First-principles data

Compound & Space group & Theory & Remark & Photodiode 3 dB bandwidth [GHz] & Photocurrent density at saturation [A/cm²] \\
\hline
Na$_2$GeS$_3$ & P$\bar{1}$ & a photodiode's simulation (drift-diffusion, with HSE06's gap and AMSET on r²SCAN's bands) & for evenly absorbed light, since the calculation absorbs none & 0.11 & 31.1 \\